At the r2SCAN level, monoclinic Na4KSbO5 (space group C2/m) shows a mean Bader charge (K) of 0.81 e, a mean Bader charge (Na) of 0.85 e, a mean Bader charge (Sb) of 2.89 e and a mean Bader charge (O) of -1.42 e. According to r²SCAN+U, tetragonal WCs3F8 (space group I-42m) has a mean Bader charge (Cs) of 0.93 e, a mean Bader charge (W) of 3.17 e and a mean Bader charge (F) of -0.75 e. According to r2SCAN, orthorhombic CrBaS3 (space group Pnma) has a mean Bader charge (Ba) of 1.55 e, a mean Bader charge (Cr) of 1.39 e and a mean Bader charge (S) of -0.98 e. According to r2SCAN, tetragonal Mo5VTi2 (space group I4/mmm) has a mean Bader charge (Ti) of 1.12 e, a mean Bader charge (V) of 0.62 e and a mean Bader charge (Mo) of -0.57 e.